Computed values

With optB88-vdW, we obtain for Li2ZrCl6 (R-3) a conventional cell volume (hexagonal axes, Z = 3) of 601.8 Å³. With r2SCAN+rVV10, we obtain for CsIn5Te8 (C2/m) a conventional cell volume of 975.0 Å³ and a number of atoms in the cell of 28. With PET-OMat-S (machine-learned potential), we obtain for Pb2CGe (#156) a unit-cell volume of 104.5 Å³ and a number of atoms in the cell of 4. With PBE, we obtain for ZnCd3Se4 (#215) a conventional cell volume of 225.1 Å³ and a number of atoms in the cell of 8. Calculations on Ni5Ge2 (P63cm) with r²SCAN yield a volume of the conventional unit cell of 482.2 Å³ and a number of atoms in the cell of 42. Calculations on InSc2AlO6 (#146) with PET-OMAD-S (machine-learned potential) yield a conventional cell volume (hexagonal axes) of 329.0 Å³ and a number of formula units Z of 3. With r²SCAN, we obtain for AgF3 (C2/c) a unit-cell volume (Z = 8) of 454.1 Å³ and a volume per atom of 14.19 Å³. Calculations on Nb2Fe3Al (#194) with HSE06 yield a volume of the unit cell (12 atoms) of 174.7 Å³.